Computed values

| Formula | Symmetry | System | Functional | Lattice thermal conductivity within one 100 nm grain (a) [W/(m K)] | Lattice thermal conductivity within one 100 nm grain (b) [W/(m K)] | Lattice thermal conductivity within one 100 nm grain (c) [W/(m K)] |
|---|---|---|---|---|---|---|
| AgScZrS4 | Imma | at 300 K | DFT-r2SCAN | 1.8 | 1.6 | 1.4 |
| SrGa2P2 | R-3m | at 600 K | DFT-r2SCAN | 4.1 | 4.1 | 3.2 |
| ZnMnC₂O₆ | R3̄ | at 600 K | r2SCAN+U | 2.7 | 2.7 | 2.2 |
| CaSiP₂ | P4₁2₁2 | at 300 K | DFT-r2SCAN | 1.7 | 1.7 | 1.2 |
| PtMnSrO₆ | P312 | at 600 K | DFT-r2SCAN | 3.1 | 3.1 | 1.4 |
| SbO₂F | Cc | at 600 K | DFT-r2SCAN | 5.1 | 3.7 | 4.3 |
| TaTiO₄ | I4₁md | at 300 K | r2SCAN+U | 6.2 | 6.2 | 5.6 |
| Ba3Hf2O5S2 | I4/mmm | at 300 K | DFT-r2SCAN | 4.5 | 4.5 | 1.2 |
| NiP₂O₇ | P2₁ | at 300 K | r2SCAN+U | 5.2 | 2.9 | 3.3 |
| beta-Na₂S₂ | P6₃/mmc | at 300 K | DFT-r2SCAN | 1.9 | 1.9 | 1.1 |
| K2SnO3 | Pnma | at 300 K | DFT-r2SCAN | 2.2 | 1.0 | 0.88 |
| Li3AlH6 | R-3 | at 300 K | DFT-r2SCAN | 5.4 | 5.4 | 4.8 |